DFT results

* TlLa$_{3}$O$_{6}$ (R$\bar{3}$): HSEsol computed band gap 3.80 eV
* Rb2Li4Gd4S9 (C2/m): r2SCAN meta-GGA computed band gap 2.31 eV
* MgTiCu$_{4}$ (F$\bar{4}$3m): DFT (PBEsol) computed band gap 0.00 eV
* AlBP2 (R3m), at 4 GPa: PBE0 computed band gap 1.85 eV
* Cu$_{2}$PdSn (P4/mmm): r2SCAN meta-GGA computed band gap 0.00 eV
* Sc$_{5}$C$_{2}$N$_{2}$ (R$\bar{3}$m), spin polarisation off: r2SCAN meta-GGA computed band gap 0.00 eV
* RuIn$_{2}$ (P4/mmm): HSE06 hybrid DFT computed band gap 0.00 eV
* HfZr$_{2}$C$_{3}$ (C2/m): r2SCAN meta-GGA computed band gap 0.00 eV
* Y11ThTa3TcO28 (P2): HSE06 hybrid DFT computed band gap 3.67 eV
* Mg$_{2}$CrTaN$_{4}$ (P2/m), uniaxial [100] strain of +0.75%: HSE06 hybrid DFT computed band gap 1.66 eV
* KScSSe (P3m1): DD-RSH-CAM computed band gap 3.36 eV
* Cd$_{3}$ZnSe$_{3}$Te (Pm), ε$_{biax}$ = -2.4% in the (010) plane: HSE06 hybrid DFT computed band gap 1.65 eV
* Au$_{3}$(AsF$_{6}$)$_{2}$F$_{6}$ (P2$_{1}$/c): r2SCAN+rVV10 computed band gap 1.21 eV
* La$_{2}$ZnMnO$_{6}$ (C2/m): HSE06 hybrid DFT computed band gap 3.46 eV
* InGaB$_{2}$As$_{4}$ (Cm): HSE06 hybrid DFT computed band gap 0.88 eV
* AlSb (P6$_{3}$/mmc), ε$_{biax}$ = -1% in the (0001) plane: DFT-LDA computed band gap 0.00 eV; vs expt.: unstrained AlSb (F-43m): band gap 1.6 eV (300 K)
* Na$_{2}$YSbO$_{4}$ (P2/m): HSE06 hybrid DFT computed band gap 2.11 eV
* Ni$_{2}$ZrTe$_{3}$ (P2$_{1}$/m): HSE06 hybrid DFT computed band gap 0.00 eV
* Mg$_{3}$ZnIn$_{2}$P$_{2}$N$_{8}$ (P1): r2SCANh computed band gap 3.01 eV
* Li4Y3US8 (R-3m): HSE06 hybrid DFT computed band gap 0.59 eV
* AlSiCN (P3m1): HSE06 hybrid DFT computed band gap 4.44 eV
* LaC$_{2}$ (C2/c): HSE06 hybrid DFT computed band gap 0.00 eV; vs expt.: LaC2 (phase not stated): band gap 0 eV (a metal, no gap)
* LaBN$_{2}$ (R$\bar{3}$c): HSE06 hybrid DFT computed band gap 3.09 eV
* Ga8Te5Se3 (Pm), Pm order with 19% unlike pairs: B3PW91 computed band gap 1.55 eV